DFT results

Calculations on In2Ga4AlN7 in Imm2 with PET-OMat-S+D3(BJ) (machine-learned potential) yield a unit cell volume (28 atoms) of 348.6 Å³ and a volume per atom of 12.45 Å³.

With PET-OMat-S (machine-learned potential), we obtain for NiAuSn4 in P4/mmm a volume of the unit cell of 141.0 Å³ and a number of atoms in the cell of 6.

With r2SCAN+rVV10, we obtain for C$_{2}$HAg$_{2}$ClN$_{2}$S$_{2}$ in P2$_{1}$/c a cell volume (40 atoms) of 656.0 Å³.

Calculations on InGa$_{2}$PBi$_{2}$ in I-4m2 with PET-MAD-S 1.6 (machine-learned potential) yield a unit cell volume of 356.4 Å³ and a number of atoms in the cell of 12.

Calculations on ZrNiSn half-Heusler with GGA-PBE yield a unit cell volume of 232.5 Å³ and a number of formula units Z of 4.

With r2SCAN+rVV10, we obtain for AuInTe2 in P-42m a volume of the unit cell (Z = 4) of 530.6 Å³.

Calculations on AsTe in Fm-3m with vdW-DF3-opt2 yield a conventional cell volume (8 atoms) of 207.3 Å³ and a volume per atom of 25.91 Å³.

With GGA-PBE, we obtain for TiSiO$_{4}$ in R-3m a volume of the conventional unit cell (hexagonal axes, 36 atoms) of 740.9 Å³ and a volume per atom of 20.58 Å³.

Calculations on Zn$_{5}$SSe$_{3}$Te in R3m with r²SCAN yield a volume of the unit cell (hexagonal axes) of 696.0 Å³ and a number of formula units Z of 3.

Calculations on powellite (CaMoO$_{4}$) with r²SCAN yield a cell volume V of 310.8 Å³ and a number of formula units Z of 4.

With r2SCANh, we obtain for Ba8HfTi7O24 in I4mm a volume of the conventional unit cell of 1044 Å³ and a number of formula units Z of 2.

With rev-vdW-DF2, we obtain for Sn3Si5C8 in P3m1 a unit-cell volume (16 atoms) of 209.1 Å³.

With r²SCAN, we obtain for Lu$_{2}$CH$_{2}$ in P-3m1 a volume of the conventional unit cell of 62.35 Å³ and a number of atoms in the cell of 5.

Calculations on La$_{3}$Ag$_{4}$Zn$_{4}$ in Immm with r²SCAN yield a unit cell volume (22 atoms) of 497.4 Å³.

With GGA-PBEsol, we obtain for ordered MgS$_{0.5}$Te$_{0.5}$ in P6$_{3}$mc a unit cell volume (8 atoms) of 219.8 Å³.

With r2SCAN+U, we obtain for GdFeO3-type LaTiO$_{3}$ a volume of the conventional unit cell of 252.2 Å³, a number of atoms in the cell of 20 and a volume per atom of 12.61 Å³.

Calculations on Ta$_{5}$Re$_{3}$ in Im-3m with r²SCAN yield a unit-cell volume of 264.3 Å³ and a number of formula units Z of 2.

Calculations on Ga$_{2}$AlSb$_{3}$ in P6$_{3}$mc with PET-OMat-S (machine-learned potential) yield a volume of the unit cell of 361.3 Å³, a number of atoms in the cell of 12 and a volume per atom of 30.11 Å³.

With r2SCANh, we obtain for Ac$_{3}$BN$_{4}$ in R-3c a volume of the conventional unit cell (hexagonal axes) of 808.8 Å³ and a number of atoms in the cell of 48.

With SCAN, we obtain for AgSbO$_{3}$ in Pmma a unit cell volume (10 atoms) of 130.3 Å³.

Calculations on Hf$_{9}$PdZn$_{3}$Pb in Cmcm with r²SCAN yield a volume of the unit cell (56 atoms) of 1144 Å³ and a volume per atom of 20.43 Å³.

Calculations on Ta$_{3}$Pd in Pm-3n with LDA yield a unit cell volume (8 atoms) of 131.9 Å³ and a volume per atom of 16.48 Å³.

Calculations on GdCuS$_{2}$ in P2$_{1}$/c with r²SCAN yield a conventional cell volume (16 atoms) of 303.0 Å³.

Calculations on C$_{18}$H$_{12}$Br$_{4}$ in P-1 with r2SCAN+D3(BJ) yield a unit cell volume (Z = 1) of 429.3 Å³ and a volume per atom of 12.63 Å³.